Compound & Symmetry & Functional & Result \\
\hline
ThSi2 & I41/amd & PBE & cell volume (12 atoms) 246.7 Å³; volume per atom 20.56 Å³ \\
AlGa$_4$As$_5$ & R3m, no. 160 & PBE & cell volume (hexagonal axes) 711.1 Å³; number of formula units Z 3 \\
Ni2SnSe3 & P-3m1 & r²SCAN+rVV10 & cell volume 226.7 Å³; number of atoms in the cell 12 \\
HT-clinoenstatite magnesium metasilicate & - & rigid-ion Morse (force field) & cell volume (Z = 8) 441.7 Å³ \\
LiNbO3-type manganese metatitanate & - & rigid-ion Morse (force field) & cell volume (hexagonal axes, Z = 6) 322.6 Å³ \\
tetragonal TlSe & I4/mcm & r²SCAN0 & cell volume 465.4 Å³; number of formula units Z 8; volume per atom 29.09 Å³ \\
ordered Hg$_{0.6}$Cd$_{0.4}$Se & R3m, no. 160 & r2SCAN & cell volume (hexagonal axes, 30 atoms) 878.3 Å³; volume per atom 29.28 Å³ \\
Mn2VS4 & P-1 & HSE06+D3 & cell volume 246.4 Å³; number of atoms in the cell 14 \\
PbSiO$_4$ & Cmmm, no. 65 & PBEsol & cell volume 129.8 Å³; number of atoms in the cell 12 \\
HgAlPSe & R3m, no. 160 & r2SCAN & cell volume (hexagonal axes) 289.4 Å³; number of formula units Z 3; volume per atom 24.11 Å³ \\
BeCd$_2$ZnS$_4$ & R3m, no. 160 & PBEsol & cell volume (hexagonal axes) 494.2 Å³; number of atoms in the cell 24 \\
ScCd2SbO6 & Fm-3m & PBE & cell volume 520.5 Å³; number of formula units Z 4 \\